Simulation summary

We ran DFT-r2SCAN on the Ni₆Si₂B (112̄1) surface [No. 189] and found that its r²SCAN adsorption energy E_ads of molecularly adsorbed H₂S is -1.04 eV.